First-principles data

| Compound | Symmetry | System | Method | Remark | Result |
|---|---|---|---|---|---|
| BaAg3Zn | P63/mmc, no. 194 | - | r2SCAN meta-GGA | - | unscreened plasma frequency 4.54 eV; v_F,rms 6.54 ×10⁵ m/s; λ × ρ_0 17.3 ×10⁻¹⁶ Ω m²; ω_p,min 4.50 eV; maximum plasma frequency 4.62 eV; electrical resistivity times electron mean free path (ρ·λ) for transport along the best axis 17.2 ×10⁻¹⁶ Ω m² |
| periclase (MgO) | - | Ni_i | HSE06 hybrid DFT | further charges may be stable | zero-phonon transition energy for hole capture by the q = 0 defect 4.24 eV; relaxation energy E_rel (hole capture, initial charge 0) 1.42 eV; avg. phonon energy (h⁺ capture at q = 0) 63 meV; ΔE_b (classical, nonradiative hole capture, q = 0) 1.40 eV; emission peak energy for radiative hole capture in charge state 0 2.82 eV; spectral width of the emission at room temperature (h⁺ capture, initial q = 0) 0.77 eV |
| TiCoGa5 | P4/mmm | - | r2SCAN meta-GGA | - | room-temperature resistivity 19 μΩ-cm |
| Rb4Au3Cd | Pmm2, no. 25 | - | r2SCAN meta-GGA | - | unscreened plasma energy of the conduction electrons 2.53 eV; lowest bare plasma energy over all polarisations 1.07 eV; lowest plasmon energy 5.65 eV; solar absorptance of an opaque sample 68 %; visible light transmittance of a 10 nm film 50 %; hyperbolic spectral bandwidth Δ(ħω) 0.24 eV |
| Ga2Al4P5As | P3m1 | - | r2SCAN meta-GGA | - | calculated lowest direct band-gap energy E_dir 2.105 eV |
| Sr4CuO5 | Cmcm, no. 63 | - | HSE06 hybrid DFT | - | magnetic moment per atom 0.0 μB/atom |
| C5H11KO8S | P21, no. 4 | - | r2SCAN meta-GGA | - | refractive index for polarisation parallel to the b-axis 1.571; refractive index for light polarized at θ = 66° from z and φ = 0° from x 1.591; refractive index for light polarized at θ = 24° from z and φ = 180° from x 1.599 |
| In2SiSeS2 | P-1, no. 2 | - | r2SCAN+rVV10 and r2SCAN | - | vibrational frequency with the highest IR intensity 446 1/cm; maximum IR mode intensity 622 km/mol; total IR intensity 2231 km/mol; highest polar LO phonon frequency 546 1/cm |